1. tetragonal SnNa2MgS4 [I-4]: PET-OMat-S (machine-learned potential) unit-cell volume 426.6 Å³, number of atoms in the cell 16, volume per atom 26.66 Å³
2. monoclinic Co2ZrHfSb2 [Pm]: r2SCAN conventional cell volume 442.3 Å³, number of formula units Z 4
3. rhombohedral AsScSeTe2 [R3m]: PBE+D3(BJ) unit-cell volume (hexagonal axes, Z = 3) 383.2 Å³, volume per atom 25.55 Å³
4. MnCoNi2B2 [Fmm2]: PBE unit cell volume (Z = 4) 214.4 Å³
5. rhombohedral Sn4TeSeS6 [R3m]: optPBE-vdW unit cell volume (hexagonal axes) 944.0 Å³, number of formula units Z 3, volume per atom 26.22 Å³
6. orthorhombic Cd5Mg3La2 [Amm2]: PBEsol unit cell volume 501.6 Å³, number of atoms in the cell 20
7. InAl3P2Sb2 [Cm]: HSE06 cell volume V 413.6 Å³, number of formula units Z 2
8. Sc2CF2 [P-3m1]: rVV10 unit-cell volume 63.12 Å³, number of atoms in the cell 5
9. tetragonal Mo2W2RuTa [I4/mmm]: r2SCAN volume of the unit cell (24 atoms) 378.9 Å³
10. PbZnSeTe [R3m]: SevenNet-0 (machine-learned potential) unit-cell volume (hexagonal axes) 408.8 Å³, number of formula units Z 3
11. orthorhombic NiAgF3 [Cmmm]: r2SCAN+U unit cell volume 242.4 Å³, number of atoms in the cell 20
12. rutile RhO2: PBEsol unit cell volume 61.41 Å³, number of formula units Z 2
13. tetragonal BiAuSr [P4/nmm]: PBEsol conventional cell volume (6 atoms) 175.0 Å³
14. rhombohedral TiHf3N3 [R3m]: PBEsol cell volume V (hexagonal axes) 259.6 Å³, number of atoms in the cell 21, volume per atom 12.36 Å³
15. Y3Si3O10F [P21/c]: r2SCAN cell volume 843.2 Å³, number of atoms in the cell 68, volume per atom 12.40 Å³
16. hexagonal-diamond Ge: PBE+D3(BJ) unit cell volume (4 atoms) 92.26 Å³, volume per atom 23.06 Å³
17. Si2CN4 [Aea2]: PBE cell volume (28 atoms) 379.1 Å³, volume per atom 13.54 Å³
18. γ-CuTi-type AgZr: PBEsol unit cell volume 77.51 Å³, number of atoms in the cell 4, volume per atom 19.38 Å³
19. triclinic Ni2KF8 [P-1]: r2SCAN+rVV10 unit-cell volume (11 atoms) 144.3 Å³
20. orthorhombic ZnNaF3 [Pnma]: CHGNet 0.3.0+D3(BJ) (machine-learned potential) volume of the unit cell (Z = 4) 237.5 Å³
21. Ni17O4(AsO6)2(AsO4)4 [P2/m]: r2SCAN+U unit cell volume (55 atoms) 564.9 Å³
22. rhombohedral Ca2NI [R-3m]: PBE unit cell volume (hexagonal axes, Z = 3) 278.1 Å³
23. orthorhombic InCuAg2 [Pmm2]: PBE conventional cell volume 70.54 Å³, number of atoms in the cell 4, volume per atom 17.64 Å³
24. rhombohedral Sn4NiPd2 [R-3m]: HSE06 unit cell volume (hexagonal axes) 422.3 Å³, number of formula units Z 3
25. trigonal FeBr2 [P-3m1]: MACE-MPA-0 (a learned potential that was trained on PBE), at its own relaxed structure and not DFT's volume of the unit cell (Z = 1) 80.10 Å³, volume per atom 26.70 Å³
26. ZrPtS3Te [P3m1]: r2SCAN+rVV10 unit-cell volume (6 atoms) 136.4 Å³
27. CuAlSiO4 [I-4]: r2SCAN cell volume 167.5 Å³, number of formula units Z 2
28. orthorhombic Al2Ga3N2As3 [Imm2]: PET-MAD-S 1.6 (machine-learned potential) unit cell volume (20 atoms) 347.4 Å³
29. tetragonal Ag3Te2 [P4mm]: SCAN unit cell volume 121.8 Å³, number of atoms in the cell 5
30. monoclinic HfAg2SSe2 [C2/m]: WC volume of the unit cell (24 atoms) 534.2 Å³
31. MgSc2Hf [P4/mmm]: PET-MAD-S 1.6 (machine-learned potential) cell volume (4 atoms) 94.72 Å³
32. trigonal GeSb4STe6 [P-3m1]: rev-vdW-DF2 unit cell volume (12 atoms) 365.4 Å³